DFT results

* intermetallic Cu2Au5In (No. 139): DFT (r2SCAN) ε′(633 nm) -12, imaginary relative permittivity (2nk) at 633 nm 6.7
* yttrium zinc silicide (YZn11Si) (No. 12): DFT (r2SCAN) ε′(633 nm) -11, imaginary relative permittivity (2nk) at 633 nm 43
* barium nickel arsenide (BaNiAs) (No. 198): DFT (r2SCAN) ε′(633 nm) 0.76, imaginary relative permittivity (2nk) at 633 nm 13
* Hf3NiIr2ZnGa2 (No. 38): DFT (r2SCAN) ε′(633 nm) 6.0, imaginary relative permittivity (2nk) at 633 nm 22
* PdP3 (Im-3): DFT (r2SCAN) ε′(633 nm) 16, imaginary relative permittivity (2nk) at 633 nm 21
* intermetallic SrAg3In4 (No. 123): DFT (r2SCAN) ε′(633 nm) -16, imaginary relative permittivity (2nk) at 633 nm 13
* LaY3 (P63/mmc): DFT (r2SCAN) ε′(633 nm) -1.3, imaginary relative permittivity (2nk) at 633 nm 20
* intermetallic Zr4Ru3Cu (No. 47): DFT (r2SCAN) ε′(633 nm) -2.6, imaginary relative permittivity (2nk) at 633 nm 24
* palladium germanide (Pd7Ge) (No. 225): DFT (r2SCAN) ε′(633 nm) -15, imaginary relative permittivity (2nk) at 633 nm 25
* intermetallic SrCaCuAl (No. 160): r²SCAN+rVV10 ε′(633 nm) -10, imaginary relative permittivity (2nk) at 633 nm 7.1
* palladium zinc silicide (Pd6ZnSi) (No. 139): DFT (r2SCAN) ε′(633 nm) -7.3, imaginary relative permittivity (2nk) at 633 nm 16
* intermetallic Ta2Pt9Ag (No. 123): DFT (r2SCAN) ε′(633 nm) 7.0, imaginary relative permittivity (2nk) at 633 nm 36
* Cu2GeTe2Se (Cmc21): r²SCAN+rVV10 ε′(633 nm) 7.8, imaginary relative permittivity (2nk) at 633 nm 9.6
* Ti5MoBi2 (I4/mmm): DFT (r2SCAN) ε′(633 nm) 5.2, imaginary relative permittivity (2nk) at 633 nm 25
* Y4Sb2PS (No. 10): r²SCAN+rVV10 ε′(633 nm) 7.2, imaginary relative permittivity (2nk) at 633 nm 8.3
* intermetallic NiCuZn (No. 107): DFT (r2SCAN) ε′(633 nm) -7.9, imaginary relative permittivity (2nk) at 633 nm 16